First-principles data

LDA gives a nanosheet of SrH2S2 (2L, parallel, top-layer H over bottom-layer S) a bilayer binding energy of 0.232 J/m^2.